Simulation summary

## Zr6MnAu2 in P-62m
DFT (r2SCAN) results
plasma frequency ω_p: 2.98 eV
square root of the mean-square Fermi velocity: 2.75 ×10⁵ m/s
ρλ: 16.3 ×10⁻¹⁶ Ω m²
plasma frequency along the direction where it is lowest: 2.21 eV
plasma frequency along the direction where it is highest: 4.12 eV
figure of merit ρλ along the optimal transport axis: 8.83 ×10⁻¹⁶ Ω m²

## IrPtZn2 in #123
DFT (r2SCAN) results
plasma frequency ω_p: 6.15 eV
square root of the mean-square Fermi velocity: 9.37 ×10⁵ m/s
ρλ: 12.7 ×10⁻¹⁶ Ω m²
plasma frequency along the direction where it is lowest: 5.78 eV
plasma frequency along the direction where it is highest: 6.33 eV
figure of merit ρλ along the optimal transport axis: 11.9 ×10⁻¹⁶ Ω m²